DFT results

C11H16N2O2SiW [P-1] was studied in r2SCAN+rVV10, where its electron density-of-states effective mass equals 16 m0, its N_c at 300 K equals 1.7e+21 cm⁻³, its E_CB2 − E_CB1 equals 0.02 eV, its effective mass of a hole (m*_h) equals 8.0 m0, its density-of-states mass m_d* for holes equals 7.6 m0 and its effective density of states in the valence band at 300 K equals 5.2e+20 cm⁻³.
Within HSE06+SOC, Ba5Cd2Sb4O2 [C2/m] is found to have a S (undoped, 300 K) of -62 uV/K, a S (undoped, 600 K) of -114 uV/K and a S (undoped, 900 K) of -123 uV/K.